First-principles data

Task: estimate the HSE06@PBE result for a sheet of WSTe (two layers, parallel, S over Te).
Answer: theoretical E<sub>g</sub>^dir 0.955 eV

Q: What does HISS give for Ba2Ni3Ga (space group Pmm2)?
A: The min. optical phonon freq. at Γ (imag. as negative) is 61.78 cm⁻¹.

Task: estimate the DFT (r2SCAN) result for Sc<sub>6</sub>HfAl (space group P4/mmm, #123).
Answer: paramagnetic Curie temperature θ<sub>p</sub> 40 K

Q: What does DFT (r2SCAN) give for Ta<sub>2</sub>GaB (space group P6<sub>3</sub>/mmc, #194)?
A: The CIE 1976 lightness is 74, the color coordinate a* is 1, the CIELAB yellow-blue coordinate b* is 4 and the CIELAB chroma is 4.

Task: estimate the r2SCAN with HSE06 band edges result for a sodium vacancy defect in Suzuki-type Na<sub>6</sub>CdCl<sub>8</sub> (in the growth that favours it most) (remark: further charges may be stable).
Answer: defect formation energy E^f for a mid-gap Fermi level 0.50 eV

Task: estimate the DFT (r2SCAN) result for La3Ir7Zn2 (space group R-3m).
Answer: mean Bader atomic volume of lanthanum 19.2 Å3, mean Bader atomic volume of iridium 19.6 Å3 and mean Bader atomic volume of zinc 11.9 Å3

Q: What does r2SCAN+rVV10 give for BaAl<sub>2</sub>Se<sub>4</sub> (space group I422, #97)?
A: The m<sub>e</sub>* is 0.53 m_0.

Q: What does r2SCAN+U give for FeGa<sub>2</sub>GeO<sub>6</sub> (space group C2/c, #15)?
A: The mean net atomic charge of Fe from Bader analysis is 1.48 e, the mean net atomic charge of Ga from Bader analysis is 1.95 e, the mean net atomic charge of Ge from Bader analysis is 2.57 e and the mean net atomic charge of O from Bader analysis is -1.32 e.

Q: What does DFT (r2SCAN) give for Pd<sub>3</sub>CuAs (space group P2<sub>1</sub>/m, #11)?
A: The CIE 1976 lightness is 80, the color coordinate a* is 0.00, the CIELAB yellow-blue coordinate b* is 3 and the CIELAB chroma is 3.

Q: What does AM05 give for CsInBiH(11-20) surface (space group P3m1, #156) (9.5 Å film)?
A: The surface ionization potential is 3.4 eV.

Q: What does HSE06, corrected for spin-orbit coupling give for zirconium tin carbide MAX phase?
A: The ΔE<sub>f</sub> is -0.9 eV atom⁻¹.

Q: What does r2SCAN+rVV10 give for W<sub>2</sub>SSe<sub>3</sub> (space group Pmm2, #25)?
A: The average volume per atom is 20 Å^3/atom.

Q: What does r2SCAN+rVV10 give for Ba<sub>6</sub>InN (space group C2/m, #12)?
A: The N(E<sub>F</sub>) is 0.55 per eV per atom.

Task: estimate the HSE06+BSE result for Cs<sub>3</sub>H<sub>2</sub>F (space group P-3m1, #164).
Answer: lowest direct exciton binding energy 0.862 eV, lowest optically allowed excitonic transition energy 3.083 eV and BSE refractive index at 589 nm 1.908

Task: estimate the DFT (PBEsol) result for KSnGaF6 (space group P312).
Answer: elastic stiffness coefficient c<sub>13</sub> 43.07 GPa, elastic stiffness coefficient c<sub>33</sub> 57.02 GPa, elastic stiffness coefficient c<sub>44</sub> 23.04 GPa and Poisson's ratio (Voigt–Reuss–Hill average) 0.426

Task: estimate the DFT (r2SCAN) result for Sm<sub>4</sub>RhTl (space group F-43m, #216).
Answer: ΔE<sub>f</sub> -0.5 eV atom⁻¹